First-principles data

Calculations on EuAl2Si2O8 in P-3c1 with r2SCAN yield an electron effective mass m* of 0.47 m0.

Calculations on La2Zn2SbAsO2 in P4mm with r2SCAN yield an electron effective mass m* of 0.22 m0.